C5H10ClN3 (P21/c) by r2SCAN+rVV10 → E_f -0.25 eV atom⁻¹
HgAg4Ge2S7 (Cc), Sr on the Ag site (Sr_Ag), 4a (0, 0.11, 0), allowed μ_i giving the lowest defect ΔH_f by r2SCAN with HSE06 band edges → defect formation energy of the +1 charge state for E_F at the valence band edge -0.19 eV, defect formation energy of the 0 charge state for E_F at the valence band edge 1.42 eV, defect formation energy of the -1 charge state for E_F at the valence band edge 3.22 eV
In3BiS4 (Cc), Ni on the Bi site (Ni_Bi) by r2SCAN+rVV10 with HSE06 band edges → zero-phonon line (ZPL) for electron capture at q = +2 0.85 eV, Franck-Condon shift d_FC for capture of an electron by a center of charge +2 0.35 eV, mean energy of the phonons coupled to electron capture by a center of charge +2 21 meV, S (Huang–Rhys, lower bound) for e⁻ capture at q = +2 16.9, classical barrier for nonradiative electron capture in the +2 charge state 0.17 eV, vertical emission energy for radiative electron capture by the +2 state 0.49 eV
RhBa3O6 (C2/m) by r²SCAN → energy separation to the next valence band of the same spin 0.11 eV
fluorapatite (pentacalcium fluoride triphosphate) by r²SCAN → average net Bader charge per Ca atom 1.66 e, average net Bader charge per P atom 3.87 e, average net Bader charge per O atom -1.59 e, average net Bader charge per F atom -0.85 e
Cu2Ga2Te3S (C2), V on Cu's site by r2SCAN+rVV10 with HSE06 band edges → trap level E_t − E_v (+/2+) 0.11 eV, trap depth E_c − E_t (+/2+) 1.37 eV, trap level E_t − E_v (0/+) 1.19 eV, trap depth E_c − E_t (0/+) 0.29 eV, trap level E_t − E_v (2−/0) 1.47 eV, trap depth E_c − E_t (2−/0) 0.01 eV
Nb3Se4 (P63/m) by r²SCAN → average linear thermal expansion coefficient at 100 K 6.1 10⁻⁶/K, average linear thermal expansion coefficient at 200 K 8.6 10⁻⁶/K, average linear thermal expansion coefficient at room temperature 9.2 10⁻⁶/K, average linear thermal expansion coefficient at 400 K 9.5 10⁻⁶/K, average linear thermal expansion coefficient at 500 K 9.7 10⁻⁶/K, average linear thermal expansion coefficient at 700 K 9.9 10⁻⁶/K
PtIr5Rh4 (C2/m) by r²SCAN → C11 616 GPa, C12 157 GPa, C13 210 GPa, C22 612 GPa, C23 223 GPa, C33 541 GPa